r²SCAN+rVV10 gives KCaGeBr5 [C2/c] a conventional cell volume (32 atoms) of 1089 Å³. PET-OMat-S (machine-learned potential) gives Co3CuAl4 [Pmmm] a conventional cell volume (8 atoms) of 96.02 Å³. r2SCAN predicts that CdHg2S2Se [Cmc21] has a conventional cell volume of 646.6 Å³ and a number of atoms in the cell of 24. PBE predicts that InGaAlAs3 [P3m1] has a conventional cell volume of 153.6 Å³ and a number of formula units Z of 1.